First-principles data

crystal, symmetry, system, theory, result
triclinic Ba₂As₂O₇ (barium pyroarsenate), P1̄, -, DFT-r2SCAN, elastic constant C44 16.2 GPa; elastic constant C55 19.4 GPa; elastic constant C66 13.1 GPa; elastic constant C14 8.9 GPa; elastic constant C15 7.9 GPa; elastic constant C16 -0.7 GPa
monoclinic PuAg₂Br₆, P2₁/c, -, r2SCAN+rVV10, formation energy relative to the convex hull 19 meV atom⁻¹; E_coh 3.16 eV atom⁻¹; ρ_calc 6.05 g/cm^3; formation energy E_f calculated with spin–orbit coupling (SOC) -1.065 eV atom⁻¹
monoclinic AcInCs₂Br₆, P2₁/c, -, r2SCAN+rVV10, formation energy relative to the convex hull 67 meV atom⁻¹; E_coh 3.58 eV atom⁻¹; ρ_calc 4.33 g/cm^3; formation energy E_f calculated with spin–orbit coupling (SOC) -1.880 eV atom⁻¹
monoclinic BiGdO₄, C2/c, at T = 600 K, DFT-r2SCAN, lattice contribution to the thermal conductivity 2.4 W m⁻¹ K⁻¹; isotopically pure κph 2.4 W m⁻¹ K⁻¹; lattice contribution to the thermal conductivity with 100 nm grains 2.0 W m⁻¹ K⁻¹; phononic thermal diffusivity 0.83 mm²/s; constant-volume heat capacity 2.87 MJ/(m³ K); heat-capacity-weighted anharmonic linewidth (% of frequency) 5.3
hexagonal Sr₅O₁₃P₃, P6₃/m, -, r2SCAN and HSE06, "ωLO,max 1104 cm^-1"
ZrRhSn, P-62m, "(10-10) surface, ending in Zr over Rh", DFT-r2SCAN, surface energy per unit area 1.69 J m-2
trigonal Zn₂BeCdS₄, P3m1, [11̄00]–[0001] shear strain: +4.5%, PBEsol+D3(BJ), theoretical Eg^dir 1.818 eV
trigonal AlNi₃O₆, P3̄m1, -, DFT-r2SCAN, heat of formation -1.58 eV atom⁻¹
cubic Sc₂₇CuN₂₆, Fm3̄m, non-spin-polarized, DFT-r2SCAN, heat of formation -2.05 eV atom⁻¹
orthorhombic GaFe₂B₂, Cmmm, -, DFT-r2SCAN, lowest ω_opt(Γ) (< 0 if imaginary) 150.5 cm^-1
orthorhombic InCu₈, Immm, -, DFT-PBEsol, ρ_calc 9.278 g/cm^3; average nearest-neighbour interatomic distance 2.496 angstrom; lattice parameter along the a axis 3.700 angstrom; b lattice parameter 7.755 angstrom; unit cell dimension c 7.774 angstrom; mean nearest-neighbour (NN) distance of copper for a coordination number of 12 2.591 angstrom
Al₃W₄Y₂C₃ i-MAX phase, -, -, DFT-r2SCAN, ρλ figure of merit along the worst transport axis 31.8 ×10⁻¹⁶ Ω m²